DFT results

Formula & Symmetry & Theory & Result \\
\hline
Cd₂HgZnSe₃S & Pmm2 & DFT-r2SCAN & cell volume V 211.1 Å³; number of atoms in the cell 8; volume per atom 26.38 Å³ \\
La₄Au₂N & Cmce & DFT-r2SCAN & cell volume V 773.9 Å³; number of atoms in the cell 28; volume per atom 27.64 Å³ \\
HfCl₄ & P2/c & PBE+D3(BJ) & cell volume V (10 atoms) 272.8 Å³ \\
GaInN₂ & Pmn2₁ & DFT-PBEsol & cell volume V 106.1 Å³; number of formula units Z 2 \\
LiTaI₆ & C2/m & r2SCAN+D3(BJ) & cell volume V 582.0 Å³; number of formula units Z 2 \\
SrPbSn₂O₆ & I-42m & MACE-MPA-0 (machine-learned potential) & cell volume V 276.6 Å³; number of formula units Z 2 \\
V₂WCr₂ & R-3m & DFT-PBEsol & cell volume V (hexagonal axes, Z = 3) 191.1 Å³; volume per atom 12.74 Å³ \\
Cr₂SnO₆ & P4₂/mnm & r2SCAN+U & cell volume V 186.1 Å³; number of atoms in the cell 18 \\
Cu₂InAlO₄ & P-3m1 & DFT-PBEsol & cell volume V 94.54 Å³; number of formula units Z 1; volume per atom 11.82 Å³ \\
PtRhAl₂ & Fm-3m & DFT-r2SCAN & cell volume V (Z = 4) 220.7 Å³ \\
TaN & P6₃/mmc & DFT-PBE & cell volume V (8 atoms) 87.56 Å³ \\
Cu₂SiSe₃ & Imm2 & DFT-r2SCAN & cell volume V (Z = 2) 248.6 Å³ \\
BaGa₂Se₄ & Cccm & HSEsol & cell volume V 791.6 Å³; number of atoms in the cell 28 \\
NbWCr₄ & F-43m & DFT-r2SCAN & cell volume V 319.9 Å³; number of atoms in the cell 24 \\
V2AlC MAX phase & P63/mmc & PBE0 & cell volume V (8 atoms) 92.72 Å³; volume per atom 11.59 Å³ \\
Cr₂PGe & P-6m2 & DFT-PBE & cell volume V (Z = 1) 52.02 Å³; volume per atom 13.01 Å³ \\
WMoGe₂Si₂ & P4/mmm & DFT-PBEsol & cell volume V 84.57 Å³; number of atoms in the cell 6 \\
Rb₃VO₈ & I-42m & DFT (LDA) & cell volume V (Z = 2) 349.1 Å³ \\
KNaZnSe₂ & C2/c & DFT-r2SCAN & cell volume V 556.1 Å³; number of atoms in the cell 20; volume per atom 27.80 Å³ \\
Ba₂MoO₄ & I4/mmm & DFT-PBEsol & cell volume V 211.4 Å³; number of formula units Z 2; volume per atom 15.10 Å³ \\
CsKS₂ & Imm2 & DFT-PBEsol & cell volume V 294.8 Å³; number of atoms in the cell 8 \\
W₂GaC & P6₃/mmc & DFT-PBEsol & cell volume V (8 atoms) 104.6 Å³ \\
MnNi₆Sn & P4/mmm & SevenNet-l3i5 (machine-learned potential) & cell volume V 95.92 Å³; number of atoms in the cell 8 \\
CaCd2 & I4/mmm & MS2 & cell volume V 150.0 Å³; number of atoms in the cell 6 \\